Calculated properties

DFT (r2SCAN) gives PrPd2Si in Pnma a 5d-projected local density of states at the Fermi level per eV per praseodymium atom of 0.58, a 4d-projected local density of states at the Fermi level per eV per palladium atom of 0.19 and a 3p-projected local density of states at the Fermi level per eV per silicon atom of 0.42.

DFT (r2SCAN) gives La2CuAlS5 in Cmc21 (remark: signs depend on the cell's orientation) an ionic Pockels tensor component r33^ion of 1.88 pm/V, an ionic Pockels tensor component r23^ion of 1.64 pm/V, an ionic Pockels tensor component r13^ion of -0.44 pm/V, an ionic Pockels tensor component r42^ion of 0.71 pm/V and an ionic Pockels tensor component r51^ion of 0.71 pm/V.

DFT (r2SCAN) predicts that ZnGeAsP in Cc (at 600 K) has a lattice component of thermal conductivity (κ_l) of 10 W m⁻¹ K⁻¹, an isotope-pure lattice thermal conductivity (LTC) of 10 W m⁻¹ K⁻¹, a phonon thermal conductivity κ_ph in grains of size 100 nm of 5.0 W m⁻¹ K⁻¹, a phononic thermal diffusivity of 5.3 mm²/s, a heat capacity at constant volume (C_v) of 1.91 MJ/(m³ K) and a heat-capacity-weighted anharmonic linewidth-to-frequency ratio in percent of 1.7.

r2SCAN+U predicts that Ni3K4O6 in No. 1 has an elastic constant C11 of 60.3 GPa, an elastic constant C12 of 39.6 GPa, an elastic constant C13 of 21.1 GPa, an elastic constant C22 of 70.8 GPa, an elastic constant C23 of 12.7 GPa and an elastic constant C33 of 102 GPa.